DFT results

compound  symmetry  method  result
LiBi2OsO6  R3  HSE06  unit cell volume (hexagonal axes) 388.2 Å³; number of atoms in the cell 30; volume per atom 12.94 Å³
Cd3Zn2SeTe4  F222  Stillinger-Weber (force field)  cell volume V (40 atoms) 1215 Å³
Ca3Mg2Cu2As4  P-3m1  r²SCAN  unit-cell volume (11 atoms) 234.0 Å³; volume per atom 21.27 Å³
hexagonal Al3CuLa2  P6/mmm  r²SCAN  conventional cell volume 286.8 Å³; number of formula units Z 2
1T-tin diselenide  -  PBE+D3(BJ)  conventional cell volume (Z = 1) 76.36 Å³
hexagonal Zr4AsN2S  P-6m2  PET-OMat-S (machine-learned potential)  unit-cell volume (Z = 1) 124.2 Å³
tetragonal Ag2Cs3Cl  P4/mmm  rev-vdW-DF2  volume of the conventional unit cell (Z = 1) 246.6 Å³
orthorhombic AgSrO2  Cmmm  SG4  cell volume 240.7 Å³; number of atoms in the cell 16
tetragonal BeO6  I-42d  r²SCAN  cell volume V 702.0 Å³; number of formula units Z 4
Hf2Mn3Fe  R-3m  PBEsol  cell volume (hexagonal axes) 243.8 Å³; number of formula units Z 3; volume per atom 13.55 Å³
In2MnHfTiS6  C2  PBEsol  cell volume V 465.0 Å³; number of formula units Z 2
monoclinic W2S3Se  Pm  HSE06+D3  cell volume V (6 atoms) 111.6 Å³
cubic TlCaNaGe  F-43m  PET-OMat-S (machine-learned potential)  cell volume V 415.6 Å³; number of formula units Z 4
tetragonal Al2ZnY3  P4/mmm  r2SCAN+SOC  unit-cell volume (Z = 1) 138.9 Å³
Cs4Au2PBi  Amm2  PBEsol  conventional cell volume (16 atoms) 608.3 Å³
orthorhombic ZnTa3  Pmm2  PBEsol  volume of the conventional unit cell 68.06 Å³; number of atoms in the cell 4; volume per atom 17.02 Å³